We ran r2SCAN+rVV10 on LiSbS2 (#15) and found that its unit-cell volume is 335.8 Å³ and its number of formula units Z is 4. We ran r2SCAN+rVV10 on C13H6HgN4OS2 (#15) and found that its unit-cell volume is 1344 Å³, its number of formula units Z is 4 and its volume per atom is 12.44 Å³. When potassium copper oxide (K4CuO4) (#12) is calculated with r²SCAN, the unit-cell volume is 318.2 Å³, the number of formula units Z is 2 and the volume per atom is 17.68 Å³. When barium aluminum gallium silicide (BaAlGa2Si) (#107) is calculated with PET-MAD-S 1.6 (machine-learned potential), the unit-cell volume (Z = 2) is 221.5 Å³.